CuZrNS [R-3m], at 300 K by r2SCAN → κL along a in a single 100 nm grain 3.0 W/mK, phonon thermal conductivity in the b direction inside one 100 nm grain 3.0 W/mK, lattice contribution to the thermal conductivity along c within one grain of size 100 nm 1.6 W/mK
walstromite (BaCa2Si3O9), nitrogen on the oxygen site (N_O), lattice site 2i, frac. coords [0.14, 0.86, 0.35] by HSE06 → transition level ε(0/-) measured from the VBM 2.04 eV, transition level ε(0/-) measured down from the CBM 4.47 eV
MoRhIr4 [Cmmm] by r2SCAN → C44 253 GPa, C55 263 GPa, C66 240 GPa
Ti2Ge3Si [Pmma] by r2SCAN → mean linear thermal expansivity at 1000 K 11.9 ×10⁻⁶ K⁻¹, mean linear thermal expansivity at 1300 K 12.0 ×10⁻⁶ K⁻¹
SnGe2Si [I-42d], at 600 K by r2SCAN → 50% quantile of the κL-weighted phonon frequency distribution 47 cm⁻¹, 90% quantile of the κL-weighted phonon frequency distribution 109 cm⁻¹
Hf18.7Si11.5Ta2.6O67.1 glass by r2SCAN (remark: a learned potential made the glass) → dielectric constant κ (static) 12.085
Sn2Pb2S2TeSe [Pm], +2.4% uniaxial strain along [100], other dimensions held by DD-RSH-CAM → computed E_gap 1.02 eV
ZrVF6 [Fm-3m] by r2SCAN+U → average QTAIM atomic volume of Zr 9.9 Å^3, average QTAIM atomic volume of V 10.4 Å^3, average QTAIM atomic volume of F 16.6 Å^3
Ta3SBr6Cl [P3m1] by r2SCAN+rVV10 → closest Ta–S contact distance 2.39 Å, closest Ta–Br contact distance 2.54 Å, closest Ta–Cl contact distance 2.71 Å
Cs4RbAt5 [Immm] by r2SCAN+rVV10 → average Cs Bader charge 0.79 e, average Rb Bader charge 0.82 e, average At Bader charge -0.80 e
Cs2Li3I5 [C2/m], holes by r2SCAN + SOC → peak relaxation-time-normalized power factor at room temperature 4.4 ×10¹⁰ W/(m K² s), peak relaxation-time-normalized power factor at 600 K 9.2 ×10¹⁰ W/(m K² s), peak relaxation-time-normalized power factor at 900 K 12 ×10¹⁰ W/(m K² s)
MgSixGe1−xN2 (x = 0.875) [Pna21], random solid solution by r2SCAN → mixing energy 2.9 meV per atom, Ω (regular solution model) 0.106 eV per shared site, ρ_calc 3.32 g/cc, volume expansion relative to Vegard's rule 0.0 %
lutetium oxyselenide (Lu2O2Se) [P63/mmc] by r2SCAN shifted to the HSE06 gap → direct optical absorption onset E_onset at 1 μm⁻¹ 3.97 eV, computed optical absorption onset relative to Eg 0.99 eV, direct optical absorption onset E_onset at 10 μm⁻¹ 4.95 eV, direct absorption coefficient at 589 nm 0.00 per μm, η_max of an ideal 0.5 μm thick solar cell (direct transitions only) 0.4 %
BiInS2 [C2/c], conduction electrons by r2SCAN + SOC (remark: The undoped crystal's own electrons and holes change the coefficient by 10 μV/K or more up to 10²¹ per cm³ at 300 K, up to 10²¹ at 600 K and up to 10²¹ at 900 K, and the second set's often at heavier doping and lower temperature too. Those values hang on the overlap, and on giving electrons and holes the same relaxation time. r2SCAN can close a real gap. HSE06 gives these bands no gap) → S (900 K, doping 1e+18 cm⁻³) -6 μV/K, S (900 K, doping 1e+19 cm⁻³) -5 μV/K, S (900 K, doping 1e+20 cm⁻³) -5 μV/K
Sc3P2S [Immm], (103) surface by r2SCAN → surface formation energy 0.78 J m⁻²
Ba(VO)2(AsO4)2 [Cc] by r2SCAN+U → volume 13.1 Å³/atom
Al2Te3 [R3] by r2SCAN+rVV10 shifted to the HSE06 gap → n⊥c (λ = 589 nm) 2.97, refractive index along the c axis at 589 nm 3.27
ZrMn2Cu3 [P4/mmm] by PBEsol+DMFT → maximum long-time d-shell magnetic moment in the paramagnetic phase 3.484 μ_B, highest instantaneous on-site magnetic moment of the d electrons 3.633 μ_B
LaAlTe2 [Pm], absolute temperature 300 K by r2SCAN+rVV10 → 50% quantile of the κL-weighted phonon frequency distribution 55 cm⁻¹, 90% quantile of the κL-weighted phonon frequency distribution 109 cm⁻¹
Ag2SiTe3 [P21/c], (001) surface, top layer Ag, then Te by r2SCAN+rVV10 → surface formation energy 0.33 J m⁻²
MnNiAs [P-62m] by r2SCAN → average Mn vibrational frequency ωav 155 cm⁻¹, average Ni vibrational frequency ωav 161 cm⁻¹, average As vibrational frequency ωav 182 cm⁻¹
NdPdGa [Pnma] by r2SCAN → bulk elastic modulus 93 GPa
PbRuTeO6 [P312], (0001)-plane biaxial strain: -2% by r2SCAN → lowest zone-center optical phonon frequency (negative if imaginary) 75.91 cm⁻¹
C20H30MnN16O4S2 [P-1] by r2SCAN+rVV10 → spacing between the uppermost valence band and the next one of like spin 0.04 eV, separation of the valence-band edges of the two spin channels 1.38 eV
tetragonal scheelite BVO [I41/a], native oxygen interstitial (O_i), at the defect's most favorable μ limit by r2SCAN with HSE06 band edges (remark: further charges may be stable) → energy of formation for net charge +2 with the electron chemical potential at the VBM 1.08 eV, energy of formation for net charge +1 with the electron chemical potential at the VBM 1.89 eV, energy of formation for net charge 0 with the electron chemical potential at the VBM 2.65 eV, energy of formation for net charge -2 with the electron chemical potential at the VBM 5.82 eV
YPtAu [Cmcm] by r2SCAN → Y 4d PDOS at EF (states/eV/Y atom) 0.67, Pt 5d PDOS at EF (states/eV/Pt atom) 0.20, Au 5d PDOS at EF (states/eV/Au atom) 0.043
film of Co(0001) on Sr-ended orthorhombic perovskite-type SrHfO3(010) by r2SCAN+rVV10 (remark: this method failed a lab check: a work of adhesion's change between two substrates) → ideal work of separation 1.28 J m⁻², effective work of adhesion min(W_sep, 2γ_metal) 1.28 J m⁻², equilibrium contact angle 120 °
MgGa2GeN4 [I-42m], absolute temperature 300 K by r2SCAN → median phonon mean free path for heat conduction 320 nm, median speed of heat-carrying phonons 4.5 km s⁻¹, κ-weighted median phonon relaxation time 67 ps
F-43m GaAs(111)B on F-43m GaP(111)A, fit 4 by HSE06 (remark: not checked against measurements) → VBO (film relative to the substrate) 0.66 eV
RbLiMg5Zn2Te8 [Cm] by HSEsol (remark: without LO-TO splitting) → top zone-centre optical mode 367 cm⁻¹
Ra2LaMoO6 [Fm-3m] by PET-MAD-S 1.6 (machine-learned potential) → isotropic shear modulus μ (Hill approximation) 69.11 GPa, VRH-averaged elastic modulus E 170.5 GPa, elastic constant C11 252.9 GPa, elastic constant C12 33.42 GPa, elastic constant C44 50.26 GPa, isotropic Poisson ratio (VRH) 0.233
C7H8S [P21], (010)-plane biaxial strain: +3.6% by r2SCAN+D3(BJ) → longest H bond length in the first coordination shell 1.348 Å, lattice strain Δd/d0 of the (010) planes -4.033 %